PET-OMat-S (machine-learned potential) predicts that monoclinic AlGaPAs [No. 5] has a unit-cell volume (32 atoms) of 710.8 Å³.

r2SCAN meta-GGA predicts that orthorhombic LaCrO3 [No. 62] has a unit-cell volume (20 atoms) of 234.8 Å³.

MACE-MPA-0 (machine-learned potential) predicts that TiTa2NbCo8 [R3m] has a unit-cell volume (hexagonal axes) of 456.8 Å³ and a number of atoms in the cell of 36.

DFT-LDA gives Cd5S4Se [I4/m] a unit-cell volume of 394.6 Å³ and a number of formula units Z of 2.